Calculated properties

Task: estimate the MS-PBEl result for LaPtAs (lanthanum platinum arsenide) (I4₁md).
Answer: volume of the unit cell 269.7 Å³ and number of atoms in the cell 12

Q: What does DFT-HSE06 give for W2B3 (Imm2)?
A: The unit cell volume is 96.13 Å³ and the number of formula units Z is 2.

Task: estimate the DFT-r2SCAN result for Sc3Zr3C2S4 (P-6m2).
Answer: cell volume 194.8 Å³, number of formula units Z 1 and volume per atom 16.23 Å³

Q: What does r²SCANh give for PtIn₁₄Ge₆S₂₈ (P1̄)?
A: The volume of the conventional unit cell is 1135 Å³ and the number of atoms in the cell is 49.

Task: estimate the PET-MAD-S 1.6 (machine-learned potential) result for Zr₄TaN₄ (zirconium tantalum nitride) (I4/m).
Answer: volume of the conventional unit cell 234.1 Å³ and number of atoms in the cell 18

Q: What does PET-MAD-S 1.6 (machine-learned potential) give for elpasolite K₂LiInF₆?
A: The unit-cell volume is 552.8 Å³ and the number of formula units Z is 4.

Task: estimate the r²SCAN+rVV10 result for AlTaO4 (Pbcn).
Answer: conventional cell volume 238.8 Å³, number of atoms in the cell 24 and volume per atom 9.950 Å³

Task: estimate the DFT-HSE06 result for Ag₄Ge₂S₂Te₃Se (P1).
Answer: conventional cell volume 327.7 Å³ and number of formula units Z 1

Task: estimate the PET-MAD-S 1.6 (machine-learned potential) result for In₄Ga₂P₃Sb₃ (C2).
Answer: cell volume (24 atoms) 669.3 Å³

Task: estimate the r²SCAN+D3(BJ) result for Pt5S3Se6Te (P3m1).
Answer: unit cell volume 306.0 Å³, number of atoms in the cell 15 and volume per atom 20.40 Å³

Task: estimate the DFT-r2SCAN result for CdIn₂Te₄ (cadmium indium telluride) (Ama2).
Answer: unit cell volume (28 atoms) 1022 Å³

Q: What does DFT-PBEsol give for ordered Hg₀.₇₅Zn₀.₂₅S (Amm2)?
A: The unit cell volume is 381.2 Å³, the number of atoms in the cell is 16 and the volume per atom is 23.82 Å³.